ordered MoPtSe$_{2.5}$Te$_{1.5}$ in P3m1
functional: rVV10
volume: 23.9 Å³ per atom

Ba$_{4}$Ga$_{2}$O$_{7}$ in P2$_{1}$/c, vacancy on the gallium sublattice ($\mathrm{V_{Ga}}$), site 4e at 0.07 0.07 0.2
functional: HSE06
transition level above valence band (+3/+2): 0.48 eV
transition level below conduction band (+3/+2): 4.56 eV
transition level below conduction band (+2/+1): 4.01 eV
transition level above valence band (+1/-1): 1.49 eV
transition level below conduction band (+1/-1): 3.56 eV

FrCrF$_{4}$ in P$\bar{6}$2m
functional: r²SCAN+U
volume: 17.9 Å³ per atom

TiPt2Se3Te3 in P31m, +2.4% biaxial strain in the (0001) plane
functional: HSE06+D3(BJ)
calculated band gap: 0.00 eV

monoclinic CuNpCl5 in C2/c
functional: r²SCAN+U+rVV10
energy of formation: -1.67 eV per atom

Se$_{2}$O$_{2}$F$_{2}$ in C2
functional: r²SCAN+rVV10 shifted to the HSE06 gap
refractive index at 589 nm (along b): 2.03
refractive index at 589 nm (along c): 2.14
refractive index at 589 nm (perpendicular to the bc plane): 3.04

SrMgZnF6 in P-31c, electrons
functional: r²SCAN with spin–orbit coupling
Seebeck coefficient at 300 K (doping 1e+18 per cm³): -414 μV/K
Seebeck coefficient at 300 K (doping 1e+19 per cm³): -221 μV/K
Seebeck coefficient at 300 K (doping 1e+20 per cm³): -73 μV/K

MgAg$_{2}$SiSe$_{4}$ in I$\bar{4}$2m
functional: HSE06
energy of formation: -0.63 eV per atom

TiPt2 in Immm
functional: PBEsol
transverse speed of sound in a polycrystal: 2.403 km/s
elastic Debye temperature: 325.6 K

CsLiYBr5 in C2/c
functional: r²SCAN+rVV10 shifted to the HSE06 gap
onset of direct absorption at 1 per μm: 5.41 eV
calculated onset above band gap: 0.19 eV
onset of direct absorption at 10 per μm: 5.61 eV
direct absorption at 589 nm: 0.00 per μm
efficiency of an ideal solar cell 0.5 μm thick by direct absorption: 0.0 %

Ag2CeN2 in P-3m1
functional: optB88-vdW
density of states within about 0.2 eV of the Fermi level: 0.183 states/eV per atom

BaZn(CO$_{3}$)F$_{2}$ in P6$_{3}$/m
functional: HSE06
calculated band gap: 7.15 eV

1L-PtSe$_{2}$/Pb(111) interface
functional: r²SCAN+rVV10 with HSE06 band edges
remark: this method failed a lab check: a barrier's change between two contacts, against spectra
electron barrier: 0.648 eV
hole barrier: 1.093 eV

MoInSn in Fddd
functional: r²SCAN
calculated band gap: 0.00 eV

Sr$_{2}$Ni(SeO$_{3}$)$_{3}$ in P$\bar{1}$
functional: r²SCAN+U
mean Bader charge (Sr): 1.70 e
mean Bader charge (Ni): 1.38 e
mean Bader charge (Se): 2.02 e
mean Bader charge (O): -1.20 e

FeVO$_{4}$·H$_{2}$O(001) slab in P$\bar{1}$, O-terminated, with O and FeH$_{2}$ beneath
functional: r²SCAN+U
moment within spheres of topmost atoms (Fe): 3.88 μB